Calculated properties

Crystal  Space group  Method  Volume-normalised absorption cross-section of a small spherical particle in water over 400–700 nm [μm²/μm³]  Volume-normalised absorption cross-section of a small spherical particle in water over 700–1350 nm [μm²/μm³]
HfZrV2As2  I4mm  r2SCAN  14  4.6